[r2SCAN+U] orthorhombic WO2: electron effective mass along [001] = 1.7 mₑ, me*[100] = 3.4 mₑ, electron effective mass along b = 4.1 mₑ
[HSE12s] WMn2Ge (P4/mmm, #123), (001) in-plane biaxial strain of +2.25%: calculated energy gap = 0.00 eV
[HSE06+BSE] TlPbGaF6 (P3, #143): lowest direct exciton binding energy = 0.798 eV, energy of the first bright exciton = 4.914 eV, n_BSE(589 nm) = 1.891
[DFT-HSE06] K2Ba2BiSb (P-4m2, #115), (1+1) SL: calculated energy gap = 1.43 eV
[r2SCAN+rVV10] C12H14Br2CuN2 (P2_1/c, #14): nearest-neighbour H–C distance = 1.08 Å, nearest-neighbour N–C distance = 1.34 Å, C–C nearest-neighbor distance = 1.38 Å, nearest-neighbour N–Cu distance = 1.99 Å, nearest-neighbour Cu–Br distance = 2.45 Å
[r2SCANh] ZrBe16Ge7Si8P32 (I-4): calculated energy gap = 1.83 eV
[r2SCAN + SOC] Ca5As3F (I4/mcm): Seebeck coefficient S (undoped, DOS scattering, 600 K) = 658 μV K⁻¹, Seebeck coefficient S (undoped, DOS scattering, 900 K) = 410 μV K⁻¹
[r2SCAN+rVV10] C11H18EuI2N4O3 (P-1, #2): EFG Vzz (Eu) = -12.0 ×10²¹ V/m², EFG asymmetry parameter η at the Eu site = 0.72, magnitude of e²qQ/h at the Eu site = 262 MHz, highest NQR transition frequency for Eu = 72.6 MHz
[GFN1-xTB (tight binding)] SiSn (Imm2), -1.5% uniaxial strain along [001]: volume per atom = 28.6 Å3/atom
[r2SCAN+rVV10 shifted to the HSE06 gap] TlPbSbCl6 (P-31c, #163): n(E ⊥ c) at 589 nm = 2.15, refractive index along the c axis at 589 nm = 2.12
[DFT-r2SCAN] YMgGa6 (P4/mmm, #123): EFG Vzz (Y) = 1.83 ×10²¹ V/m², EFG asymmetry parameter η at the Y site = 0.00, EFG Vzz (Mg) = 0.05 ×10²¹ V/m², EFG asymmetry parameter η at the Mg site = 0.00, magnitude of e²qQ/h at the Mg site = 0.243 MHz, highest NQR transition frequency for Mg = 0.073 MHz
[DFT-r2SCAN] SrLu5Al5SiO18 (P21): mass density = 7.86 g/cm3, formation energy ΔEcp relative to the most competing phases = 64 meV per atom, E_coh per atom = 6.74 eV per atom
[DFT-r2SCAN] (InxAl1−x)2O3 (x = 0.625) (R-3c, #167), random substitutional alloy: enthalpy of mixing = 90.9 meV per atom, enthalpic interaction parameter = 0.969 eV per shared site, mass density = 6.31 g/cm3, relative volume deviation from Vegard's law = 1.1 %
[DFT-r2SCAN] Pd9Sb2Te (P4/mmm): L* = 83, CIE a* = 1, CIELAB b* = 2, CIELAB chroma C* = 2
[MS0] NbWCo9Cu (R3m, #160): density of electronic states g(E) within roughly 0.4 eV on either side of the Fermi level = 0.583 states/eV per atom, DOS spin polarization near EF = -40.43 %, maximum site-projected spin moment = 1.639 Bohr magnetons
[DFT-r2SCAN] ZnIn2SnN4 (I-4, #82): mass density = 6.697 g/cm3, mean nearest-neighbour (NN) spacing = 2.088 Å, unit-cell parameter a = 4.891 Å, length of lattice vector c = 9.737 Å, mean distance d_avg of the 4 nearest atoms from the In site = 2.163 Å
[DFT-HSE06] LaTe2 (P4/nmm, #129): calculated energy gap = 0.00 eV
[r2SCAN+rVV10 shifted to the HSE06 gap] InAl4Se7 (Pmn2_1, #31): n∞ = 2.48, high-frequency dielectric constant = 6.15, real part of the complex refractive index at 589 nm = 2.67, birefringence in the long-wavelength limit = 0.092, 589 nm birefringence = 0.231, direct optical absorption onset E_onset at 1 μm⁻¹ = 1.20 eV
[DFT-r2SCAN] Zr5Ru6Al (Immm, #71): L* = 75, CIE a* = 2, CIELAB b* = -1, CIELAB chroma C* = 2
[r2SCAN+rVV10 with HSE06 band edges] C2/c Ba2ZnO3(010) covered by Fm-3m Ag(111), lattice match 2 (remark: this method failed a lab check: a barrier's change between two metals on one substrate): ΦBn = 3.18 eV, ΦBp = 1.29 eV
[r2SCAN and r2SCAN+rVV10] BaCa5Te6 (C2/m): high-frequency dielectric constant = 5.87, ionic dielectric constant = 5.89, optical refractive index = 2.42, linear birefringence = 0.002, sub-gap reflectivity R = 0.173, electronic polarizability = 60.0 Å³ per formula unit
[DFT-r2SCAN] Mo2Al (P-3m1, #164): average Mo Bader charge = -0.45 e, average Al Bader charge = 0.90 e
[DFT-PBEsol] Cu3TeO3F3 (R3, #146) (remark: without LO-TO splitting): highest optical phonon frequency at Γ = 551 cm^-1
[r2SCAN+rVV10] Tl4PoO (P2_1/m, #11): electronic density of states at the Fermi level N(EF) = 0.019 per eV per atom